Calculated properties

## SrCa2WN4 [Pmn21]
GGA-PBEsol results
remark: doubtful: the pseudopotential, basis or grid may have caused an error
reflectance at 589 nm: 18.92 %
refractive index at 589 nm: 2.540
refractive index at 193 nm: 2.130
extinction coefficient at 193 nm: 1.589

## RbLuO2 [P63/mmc]
r2SCAN shifted to the HSE06 gap results
refractive index at long wavelengths: 1.86
electronic permittivity: 3.46
refractive index at 589 nm: 1.89
birefringence at long wavelengths: 0.053
birefringence at 589 nm: 0.056
Abbe number: 43

## orthorhombic Ti3O3N2 [No. 63]
r2SCAN, without spin-orbit coupling, over all directions results
electron effective mass: 1.14 m_e

## NbPt3 [P21/m]
r2SCAN+rVV10, corrected for spin-orbit coupling results
formation energy: -0.70 eV/atom

## triclinic Cu4B4TeSe7 [No. 1]
HSE06 hybrid DFT results
calculated least direct gap: 2.73 eV
calculated band gap with spin-orbit coupling: 2.41 eV
density: 5.76 g/cm³
energy above competing phases: 38 meV/atom

## Dy4NiRh3 [Pmmm], (001) surface
the study of adsorption in HSE06+D4 (starting from r2SCAN's structures) results
adsorption energy of O by HSE06+D4: -2.28 eV
adsorption energy of N by HSE06+D4: -1.91 eV
adsorption energy of N less that of O by HSE06+D4: 0.37 eV

## ZnTa2O6 [R3]
HSE06, on the structure from r2SCANh, of the electrons alone, at long wavelengths results
refractive index in HSE06: 2.132
birefringence in HSE06: 0.018

## tetragonal PdRh2Si [No. 123]
r2SCAN meta-GGA results
resistivity times mean free path along worst axis: 19.2 ×10⁻¹⁶ Ω m²

## monoclinic NiH4I2O10·6H2O [No. 14]
r2SCAN+rVV10 results
magnetic moment: 0.06 μB/atom

## Ca2NiN2 [I4/mmm], at 600 K
r2SCAN meta-GGA results
lattice thermal conductivity: 6.7 W/(m K)
isotopically pure lattice thermal conductivity: 6.9 W/(m K)
lattice thermal conductivity in 100 nm grains: 5.3 W/(m K)
lattice thermal diffusivity: 2.6 mm²/s
isochoric heat capacity: 2.56 MJ/(m³ K)
heat capacity weighted anharmonic linewidth percent of frequency: 2.8

## CaTaNbO6 [P-31c]
r2SCAN shifted to the HSE06 gap results
onset of direct absorption at 1 per μm: 5.45 eV
calculated onset above band gap: 0.05 eV
onset of direct absorption at 10 per μm: 5.58 eV
direct absorption at 589 nm: 0.00 per μm
efficiency of an ideal solar cell 0.5 μm thick by direct absorption: 0.0 %

## monoclinic La6SbAs3Te2 [No. 12]
r2SCAN+rVV10 results
field gradient Vzz (Sb): 1.57 ×10²¹ V/m²
field gradient's asymmetry (Sb): 0.05
quadrupole coupling size (Sb): 20.6 MHz
highest NQR line (Sb): 6.18 MHz
field gradient Vzz (Te): -1.27 ×10²¹ V/m²
field gradient's asymmetry (Te): 0.67

## Pt2Mo-type Ni2V [No. 71], T = 300 K
r2SCAN meta-GGA results
remark: metallic, and in good metals electrons carry most of the heat; the lattice part leaves out scattering by electrons, so may be too high
electronic thermal conductivity by Wiedemann Franz at 300 K: 51 W/(m K)
lattice thermal conductivity (a): 38 W/(m K)
lattice thermal conductivity (b): 29 W/(m K)
lattice thermal conductivity (c): 25 W/(m K)

## trigonal ScPbRbCl6 [No. 163]
r2SCAN+rVV10 results
distance to the next valence band: 0.00 eV

## amorphous Si39Al37B24 oxynitride with 50% N
r2SCAN meta-GGA results
remark: a learned potential made the glass
static dielectric constant: 7.308

## hexagonal Al2CaO4
r2SCAN meta-GGA results
formation energy: -3.31 eV/atom
lab value: Al2CaO4 (orthorhombic): formation enthalpy = -2326 kJ/mol